Calculated properties

## AgSbS2 (space group Pnma)
r²SCAN shifted to the HSE06 gap results
index of refraction along a at a wavelength of 589 nm: 3.26
n<sub>b</sub>(589 nm): 3.90
refractive index along the c axis at 589 nm: 3.69